Calculated properties

HSE06 hybrid DFT gives Pt2Cu2Al (I4/mmm) a calculated bandgap of 0.00 eV.
PET-OMat-S (machine-learned potential) gives hexagonal Mg₄PtZnGe₂ (magnesium platinum zinc germanide) (P6̄m2) a lowest optical-branch frequency at the BZ center (negative for an imaginary mode) of 39.37 1/cm.